We ran r²SCAN+rVV10 on rhombohedral CsRb₂Ag₃P₂ (R3̄m) and found that its heat of formation is -0.4 eV/atom.